YTiAu4 in P4/mmm by DFT (r2SCAN) → plasma frequency 2.97 eV, rms Fermi velocity 3.98 ×10⁵ m/s, resistivity times mean free path 24.7 ×10⁻¹⁶ Ω m², lowest plasma frequency 1.80 eV, highest plasma frequency 3.40 eV, resistivity times mean free path along best axis 19.4 ×10⁻¹⁶ Ω m²
spinel ZnGa2O4 in Fd-3m by Boltzmann equation in r²SCAN → share of the lattice thermal conductivity that is tunnelling between modes at 300 K by the Boltzmann equation in r2SCAN 3.30 %, ratio of the best direction's lattice thermal conductivity to the worst's at 300 K by the Boltzmann equation in r2SCAN 1.00, lattice thermal conductivity in its worst direction at 300 K by the Boltzmann equation in r2SCAN 23.68 W/(m K), mean width of the phonons, as a share of their frequency, at 300 K by the Boltzmann equation in r2SCAN 1.54 %, mean lattice thermal conductivity at 300 K by the Boltzmann equation in r2SCAN 23.68 W/(m K) [experimental value: thermal conductivity = 22.13 W/(m K) (spinel, single crystal, 298 K)]
Sc3Ru3Ge2P in P-62m by DFT (r2SCAN) (remark: metallic, and in good metals electrons carry most of the heat) → bulk over shear modulus 1.63, longitudinal sound speed 6.43 km/s, transverse sound speed 3.73 km/s, mean sound speed 4.14 km/s, Debye temperature 493 K, minimum lattice thermal conductivity 1.2 W/(m K)
intermetallic TaVPt6 in Cmmm by hybrid DFT (HSE06) → net moment 0.2 μB per atom